When Ru2AlAs (space group P4/mmm) is calculated with r2SCAN meta-GGA, the energy above hull is 123 meV/atom, the cohesive energy is 5.17 eV/atom, the states at Fermi level is 0.24 per eV per atom, the unenhanced Sommerfeld coefficient is 2.28 mJ/(mol K²) and the density is 9.37 g/cm³.
We ran r2SCAN meta-GGA on Sr3La(CN2)2F5 (space group Cm) and found that its vibrational entropy (50 K) is 28 J/(mol K), its vibrational entropy (100 K) is 102 J/(mol K), its vibrational entropy (200 K) is 249 J/(mol K), its vibrational entropy (298 K) is 360 J/(mol K), its vibrational entropy (600 K) is 582 J/(mol K) and its vibrational entropy (1000 K) is 760 J/(mol K).
We ran r²SCAN+U on SrMoF$_6$ (space group P$\bar{1}$) and found that its isochoric heat capacity (50 K) is 44.0 J/(mol K), its isochoric heat capacity (100 K) is 93.6 J/(mol K), its isochoric heat capacity (200 K) is 144.8 J/(mol K), its isochoric heat capacity (298 K) is 168.8 J/(mol K), its isochoric heat capacity (600 K) is 190.4 J/(mol K) and its isochoric heat capacity (1000 K) is 196.0 J/(mol K).
When Sr$_9$Tl$_4$H (space group I4/m) is calculated with r2SCAN meta-GGA, the energy above hull is 7 meV/atom, the cohesive energy is 2.33 eV/atom, the states at Fermi level is 0.97 per eV per atom, the unenhanced Sommerfeld coefficient is 32.1 mJ/(mol K²), the density is 5.27 g/cm³ and the formation energy with spin-orbit coupling is -0.456 eV/atom.
We ran DFT (PBEsol) on BaCa$_2$Si$_6$ (space group R$\bar{3}$) and found that its mean linear thermal expansion coefficient at 300 K is 10.61 10⁻⁶/K, its mean Grüneisen parameter at 300 K is 1.119, its heat capacity at constant pressure at 300 K is 204.75 J/(mol K) and its entropy at 298.15 K is 257.04 J/(mol K).
When a (11$\bar{2}$0)-oriented surface of YNi$_2$In (space group R$\bar{3}$m) (4.4 Å thick film) is calculated with PBEsol+DMFT, the electronic heat capacity coefficient γ is 6.140 mJ/(mol K²).
When InHF (space group C2/m) is calculated with r²SCAN+rVV10, the energy above hull is 79 meV/atom, the cohesive energy is 3.14 eV/atom, the states at Fermi level is 0.06 per eV per atom, the unenhanced Sommerfeld coefficient is 0.45 mJ/(mol K²) and the density is 4.82 g/cm³.
We ran PBEsol+DMFT on FeSnAl (space group I4mm) (using the FeGaAl cell parameters) and found that its electronic heat capacity coefficient γ is 14.568 mJ/(mol K²).
We ran r2SCAN meta-GGA on Hf$_2$Ni$_2$Cu$_3$ (space group C2/m) and found that its energy above hull is 46 meV/atom, its cohesive energy is 5.10 eV/atom, its states at Fermi level is 0.60 per eV per atom, its unenhanced Sommerfeld coefficient is 9.87 mJ/(mol K²), its density is 11.27 g/cm³ and its formation energy with spin-orbit coupling is -0.283 eV/atom.
We ran r2SCAN meta-GGA on Au2Pb with Ag on 8 of 16 Au sites and found that its volume change on forming from the elements is -2.10 %, its heat of formation is -0.0360 eV/atom and its energy above competing phases is 0.0119 eV/atom.
We ran r2SCAN meta-GGA on Ca$_3$Au$_4$Al$_4$ (space group Immm) and found that its energy above hull is 0.0 meV/atom, its cohesive energy is 3.86 eV/atom, its states at Fermi level is 0.42 per eV per atom, its unenhanced Sommerfeld coefficient is 10.8 mJ/(mol K²), its density is 7.48 g/cm³ and its formation energy with spin-orbit coupling is -0.762 eV/atom.
When cesium tetrachlorocobaltate(II) (Cs$_2$CoCl$_4$) (space group Pnma) is calculated with r²SCAN+U+rVV10, the isochoric heat capacity (50 K) is 93.8 J/(mol K), the isochoric heat capacity (100 K) is 133.0 J/(mol K), the isochoric heat capacity (200 K) is 158.9 J/(mol K), the isochoric heat capacity (298 K) is 166.6 J/(mol K), the isochoric heat capacity (600 K) is 172.9 J/(mol K) and the isochoric heat capacity (1000 K) is 173.6 J/(mol K).